First-principles data

formula & functional & result \\
\hline
Fm-3m Al(110) on Immm Na2PtO2(001), fit 2 & r²SCAN+rVV10 & shortest nearest-neighbour distance across the interface 1.92 Å; dipole-induced potential shift at the interface 2.99 eV \\
ZnAl$_{2}$O$_{4}$(111)/Nb$_{2}$O$_{5}$(100) interface & r²SCAN+rVV10 & shortest nearest-neighbour distance across the interface 1.82 Å \\
SrAu$_{2}$O$_{4}$(110)/SiO$_{2}$(101) [I-42d] interface & r²SCAN+rVV10 & shortest nearest-neighbour distance across the interface 1.60 Å \\
I41md NbP(001) on I4/mmm K2HgO2(001) & r²SCAN+rVV10 & shortest nearest-neighbour distance across the interface 1.79 Å \\